Computed values

[PET-MAD-S 1.6 (machine-learned potential)] cubic Cu7In (space group #225): E_f = 0.05 eV atom⁻¹
[r2SCAN+rVV10] monoclinic Rb2SnI5 (space group #8): E_f = -1.01 eV atom⁻¹
[hybrid DFT (HSE06)] Mg3HgTe3Se (space group R3m): E_f = -0.90 eV atom⁻¹
[optB88-vdW] monoclinic Sr2MgAl3 (space group #8) (remark: doubtful: it includes the strain energy of another functional's geometry): E_f = -0.30 eV atom⁻¹
[DFT (r2SCAN)] gamma-Ca2SiO4 (space group #62): E_f = -3.33 eV atom⁻¹; vs measured: formation enthalpy -554 kcal/mol (γ, 298 K)
[DFT (LDA)] ZnWN2 (space group P63/mmc) (remark: doubtful: it includes the strain energy of another functional's geometry): E_f = -0.90 eV atom⁻¹
[DFT-PBEsol] antiperovskite Ba3SnO: E_f = -1.46 eV atom⁻¹
[SCAN] monoclinic RuNi2Cu5 (space group #12) (remark: doubtful: it includes the strain energy of another functional's geometry): E_f = 0.15 eV atom⁻¹
[DFT (r2SCAN)] NaBe4N3 (space group Cmcm): E_f = -1.07 eV atom⁻¹
[DFT (r2SCAN)] Au3SnP7 (space group P21/m): E_f = -0.14 eV atom⁻¹
[r2SCAN+rVV10] monoclinic RuIrTeO6 (space group #4): E_f = -1.08 eV atom⁻¹
[DFT (r2SCAN)] orthorhombic Ni2Pd3Pt3 (space group #47): E_f = -0.04 eV atom⁻¹
[DFT (r2SCAN)] monoclinic LaN2 (space group #15): E_f = -1.05 eV atom⁻¹
[DFT (r2SCAN)] SnAsN3 (space group P21): E_f = 0.45 eV atom⁻¹
[r2SCAN+rVV10] monoclinic InSn5Se6 (space group #12): E_f = -0.44 eV atom⁻¹
[DFT (r2SCAN)] Na3SF (space group Pm-3m): E_f = -1.90 eV atom⁻¹